Calculated properties

compound; symmetry; functional; remark; formation energy [eV atom⁻¹]; experimental value
FrCrV2O7; P2/c; r2SCAN+U; -; -2.37; -
SiSeS; P2_1/c; r2SCAN+rVV10; -; -0.62; -
YCo2Ga2; P4/nmm; TM; doubtful: it includes the strain energy of another functional's geometry; -0.41; -
AuSn2; P-3m1; r2SCAN+rVV10; -; -0.07; AuSn2 (ε, Pbca): formation enthalpy -0.1466 eV/atom (273 K)
Ru3Ge7; Im-3m; r2SCAN meta-GGA; -; -0.16; -
CsAgUS3; Cmcm; r2SCAN+rVV10; -; -1.43; -
MgAu2Ga; P4/mmm; HSE06 hybrid DFT; -; -0.36; -
LaRhF6; R-3; r2SCAN meta-GGA; -; -3.07; -
YRu2Si2; I4/mmm; r2SCAN meta-GGA; -; -0.97; -
Ba2Mg3O5; Pmmn; r2SCAN meta-GGA; -; -2.84; -
LaYPd4Al2; P-6m2; PET-OMat-S (machine-learned potential); -; -0.92; -
OsW11O36; P4mm; HSE06 hybrid DFT; -; -1.99; -